| formula | symmetry | system | method | remark | result |
|---|---|---|---|---|---|
| hollandite-type MnO2 | - | at 600 K | r²SCAN+U | - | third-order anharmonic force in classically sampled thermal configurations as a percent of the harmonic force 18; four-phonon percentage of the total scattering rate of heat-carrying phonons 6; coherences' conductivity κC as a percentage of total lattice thermal conductivity 2 |
| fluorite-type PtGa2 | Fm-3m | (110) surface, ending in PtGa2 over PtGa2 | r²SCAN | - | scalar surface stress ½ Tr f (positive if tensile) 0.6 N/m |
| sanbornite (BaSi2O5) | - | N_O defect, site 4c at 0.34 0.25 0.04 | r²SCAN with HSE06 band edges | further charges may be stable | number of singly occupied orbitals in the 0 charge state 1; number of singly occupied orbitals in the -1 charge state 0.00 |
| ordered AlAs0.25Sb0.75 | No. 156 | V_Sb× defect (site 2 of 3), 72-atom cell | B3LYP | - | maximum spin magnetic moment on a single atom 0.065 Bohr magnetons |